BaSr2O3 [P-3m1] by PBEsol => conventional cell volume 108.7 Å³, number of formula units Z 1
BaCaZnP2 [Cmc21] by r2SCAN+rVV10 => unit-cell volume (20 atoms) 490.4 Å³
α-PbO2-type SnO2 by r2SCAN => volume of the conventional unit cell (Z = 4) 143.1 Å³, volume per atom 11.92 Å³
BaCu2GeS4 [I-42m] by r2SCAN => unit-cell volume 343.2 Å³, number of atoms in the cell 16, volume per atom 21.45 Å³
Mg3RhCu2 [#123] by LDA => cell volume 86.04 Å³, number of formula units Z 1
GaS [#166] by r2SCAN+D3(BJ) => volume of the conventional unit cell (hexagonal axes, Z = 6) 258.0 Å³
BaIr2Ga9 [#191] by r2SCAN => cell volume V (12 atoms) 230.4 Å³, volume per atom 19.20 Å³
Ba2Pd2Ag [#12] by r2SCAN => unit cell volume (Z = 2) 268.4 Å³, volume per atom 26.84 Å³